Calculated properties

| Formula | Space group | Method | Result |
|---|---|---|---|
| KBrF2 | P6_3/mmc, no. 194 | PBE0-1/3+SOC | unit-cell volume 194.7 Å³; number of formula units Z 2; volume per atom 24.34 Å³ |
| Y2InGaO6 | P-6m2, no. 187 | r2SCAN meta-GGA | unit-cell volume 132.8 Å³; number of formula units Z 1 |